r²SCAN gives Ga2AlInAs2BiSb [Pm, no. 6] (remark: doubtful: it includes the strain energy of another functional's geometry) a mixing enthalpy with respect to Pm Ga2AlInAs2Sb2 and Pm Ga2AlInAs2Bi2 of 5.461 meV per atom.